Ba0.5Pb0.5HfO3/SrSnO3 on SrSnO3(001) by a dielectric-dependent hybrid with spin–orbit coupling -> VBO (first layer − the second layer) 1.079 eV, computed band gap Eg of the first layer 3.984 eV, computed band gap Eg of the second layer 4.281 eV
SrCaYBiO6 (P-1) by DFT (r2SCAN) -> elastic stiffness C11 211 GPa, elastic stiffness C12 103 GPa, elastic stiffness C13 77.2 GPa, elastic stiffness C22 237 GPa, elastic stiffness C23 77.5 GPa, elastic stiffness C33 227 GPa
gallium nitride, Cd–O defect pair (Cd_{Ga}–O_{N}) by DFT (r2SCAN) -> E_bind (energy cost of separating the pair) for Cd_{Ga} (q = -1) + O_{N} (q = +1) -> (Cd_{Ga}-O_{N}) (q = 0) 0.95 eV
CaZnSbF (P4/nmm), electron transport by r2SCAN with spin–orbit coupling (remark: The undoped crystal's own electrons and holes change the coefficient by 10 μV/K or more up to 10¹⁸ per cm³ at 600 K and up to 10¹⁹ at 900 K, and the second set's often at heavier doping and lower temperature too. Those values hang on the gap, and on giving electrons and holes the same relaxation time. r2SCAN usually makes a gap too narrow. HSE06 gives these bands a gap of 0.76 eV) -> Seebeck coefficient α for a doping density of 1e+18/cm³ at 300 K -376 uV/K, Seebeck coefficient α for a doping density of 1e+19/cm³ at 300 K -189 uV/K, Seebeck coefficient α for a doping density of 1e+20/cm³ at 300 K -44 uV/K
wolframite-type scandium tantalate (P2/c), temp. 300 K by DFT (r2SCAN) -> phononic part of the thermal conductivity 9.4 W/m-K, κL (isotopically pure) 9.5 W/m-K, lattice thermal conductivity at a grain size of 100 nm 6.1 W/m-K, thermal diffusivity due to phonons 3.6 mm²/s, ρc_v 2.66 MJ/(m³ K), heat-capacity-weighted mean anharmonic linewidth relative to frequency (%) 1.6
CuAl2 contact to BAs(001) by r2SCAN with HSE06 band edges (remark: this method failed its lab check) -> Schottky barrier Φn 1.33 eV, Schottky barrier Φp 0.43 eV
SrMg2S3 (P-3m1), Li dopant on a Sr site (Li_{Sr}) by r2SCAN with HSE06 band edges -> transition level (-1/+1) above Ev 0.61 eV, transition level (-1/+1) below Ec 2.93 eV
hexagonal Ti5Si3(10-10)/body-centered tetragonal In(110) junction by r2SCAN+rVV10 -> work of separation per unit area 2.71 J/m², closest atomic contact across the interface 2.72 angstrom, Φ(film) − Φ(substrate) -0.240 eV